{"formula": "Y3Rh2Cu", "sg": "P4/mmm, no. 123", "xc": "DFT-r2SCAN", "computed Eg [eV]": 0.00}
{"formula": "MgSO4·4H2O", "sg": "P21/c, no. 14", "xc": "DFT-HSE06", "computed Eg [eV]": 7.42}